{"formula": "CaAl2Si2-type BaMg2As2", "sg": "P-3m1", "case": "Cr on Mg's site", "xc": "HSE06", "ε(0/+) − Ev [eV]": 0.33, "Ec − ε(0/+) [eV]": 1.34, "ε(−/0) − Ev [eV]": 1.08, "Ec − ε(−/0) [eV]": 0.59}
{"formula": "aluminum nitride (AlN)", "sg": "P4_2/mnm", "xc": "r2SCAN", "shortest Al–N distance [angstrom]": 1.86}
{"formula": "titanium rhodium arsenide (TiRhAs)", "sg": "F-43m", "case": "(110) facet, 4.1 Å film", "xc": "N12-SX", "surface electron affinity (EA) [eV]": 3.31}
{"formula": "beta-Ga2O3", "sg": "C2/m", "case": "substitutional aluminum impurity at the gallium site next to a gallium-site vacancy", "xc": "HSE06", "remark": "Al_Ga–v_Ga can rearrange into a lower defect; shallow levels aren't counted", "min. stable charge state [e]": -3}
{"formula": "Pb2Hg2S3Te", "sg": "R3m", "xc": "PBEsol", "volume [Å^3/atom]": 31.4}
{"formula": "Li2LuO6Br", "sg": "R-3", "case": "at 8 GPa", "xc": "HSE06", "theoretical energy band gap [eV]": 3.67}
{"formula": "yttrium platinum arsenide (YPt3As)", "sg": "I4mm", "xc": "r2SCAN", "Drude plasma frequency [eV]": 3.87, "Fermi velocity vF (rms) [×10⁵ m/s]": 5.19, "electrical resistivity times electron MFP [×10⁻¹⁶ Ω m²]": 17.6, "lowest plasma frequency ωp [eV]": 3.83, "ωp,max [eV]": 3.96, "best-axis ρλ [×10⁻¹⁶ Ω m²]": 17.0}
{"formula": "C12H12I2N2Zn", "sg": "C2/c", "xc": "r²SCAN+rVV10", "hole effective mass along [010] [m₀]": 1.4, "effective mass of holes in the a direction [m₀]": 5.6}
{"formula": "sodium neodymium sulfide (NaNdS2)", "sg": "R-3m", "case": "hole-type charge carriers", "xc": "r²SCAN+SOC", "900 K Seebeck coefficient when doped to 1e+18 carriers per cubic centimeter [μV K⁻¹]": 793, "900 K Seebeck coefficient when doped to 1e+19 carriers per cubic centimeter [μV K⁻¹]": 595, "900 K Seebeck coefficient when doped to 1e+20 carriers per cubic centimeter [μV K⁻¹]": 397, "900 K Seebeck coefficient when doped to 1e+21 carriers per cubic centimeter [μV K⁻¹]": 209}
{"formula": "GaAlB2P4", "sg": "Pm", "case": "-2.4% biaxial strain in the (100) plane", "xc": "r2SCAN", "lowest zone-center optical phonon frequency (negative if imaginary) [cm-1]": 89.30}
{"formula": "intermetallic SrMgGa", "sg": "C2/m", "xc": "r2SCAN", "remark": "metallic, and in good metals electrons carry most of the heat", "bulk modulus divided by modulus of rigidity": 1.61, "longitudinal sound velocity [km s⁻¹]": 4.00, "vt [km s⁻¹]": 2.33, "average sound speed v_avg [km s⁻¹]": 2.59, "Debye temperature (ΘD) [K]": 254, "κph,min [W m⁻¹ K⁻¹]": 0.52}
{"formula": "R-phase BiFeO3", "xc": "LDA", "theoretical minimum direct band gap [eV]": 1.004}
{"formula": "Li4MnSiO6", "sg": "C2", "xc": "r²SCAN+U", "shortest Si–O distance [angstrom]": 1.79, "shortest Mn–O distance [angstrom]": 1.89, "shortest Li–O distance [angstrom]": 1.98}
{"formula": "cesium chromium bromide (CsCrBr3)", "sg": "C2/c", "xc": "r²SCAN+U+rVV10", "mean-field ordering temperature [K]": 114, "Weiss temperature θW [K]": -120, "width of the magnon spectrum [meV]": 14, "fastest spin-wave speed [km s⁻¹]": 7.0}
{"formula": "intermetallic Nb8Au", "sg": "I4/mmm", "xc": "PBEsol", "remark": "without LO-TO splitting", "top zone-centre optical mode [cm-1]": 235}
{"formula": "Nb0.58Zr0.18Te0.24Ox glass", "xc": "r²SCAN+rVV10", "remark": "a learned potential made the glass", "gravimetric density [g/cc]": 4.861, "modulus of elasticity [GPa]": 72.907, "mean number of nearest neighbours around a cation": 5.376, "mean bond distance [angstrom]": 1.997, "ΔEf [eV per atom]": -2.593}